Computed values

Task: estimate the DFT (r2SCAN) result for Be2GeSiP4 (No. 82) (600 K).
Answer: frequency at which the normalised accumulated lattice thermal conductivity for 100 nm crystallites reaches 50% 113 1/cm and frequency at which the normalised accumulated lattice thermal conductivity for 100 nm crystallites reaches 90% 247 1/cm

Q: What does DFT (r2SCAN) give for InGa2N3 (No. 9) (300 K)?
A: The frequency at which the normalised accumulated lattice thermal conductivity for 100 nm crystallites reaches 50% is 121 1/cm and the frequency at which the normalised accumulated lattice thermal conductivity for 100 nm crystallites reaches 90% is 226 1/cm.

Task: estimate the DFT (r2SCAN) result for L21 Fe2NbAl (300 K).
Answer: frequency at which the normalised accumulated lattice thermal conductivity for 100 nm crystallites reaches 50% 170 1/cm and frequency at which the normalised accumulated lattice thermal conductivity for 100 nm crystallites reaches 90% 283 1/cm

Q: What does DFT (r2SCAN) give for aluminum phosphite (Al2(HPO3)3) (No. 176) (600 K)?
A: The frequency at which the normalised accumulated lattice thermal conductivity for 100 nm crystallites reaches 50% is 72 1/cm and the frequency at which the normalised accumulated lattice thermal conductivity for 100 nm crystallites reaches 90% is 248 1/cm.